Simulation summary

crystal, symmetry, functional, result
orthorhombic CuPt2W, Cmmm, PET-OMat-S (machine-learned potential), unit cell volume 117.8 Å³; number of atoms in the cell 8
tetragonal Ag3Ni, P4/mmm, EAM (force field), unit cell volume 63.53 Å³; number of atoms in the cell 4; volume per atom 15.88 Å³